First-principles data

Crystal & Symmetry & Case & Functional & Formation energy [eV] \\
\hline
zirconium manganese silicide (ZrMnSi$_{2}$) & Pbam, no. 55 & neutral missing Mn atom (V$_{\mathrm{Mn}}$), site 8i at 0.09 0.75 0.25, Mn-rich & DFT (r2SCAN) & 2.13 \\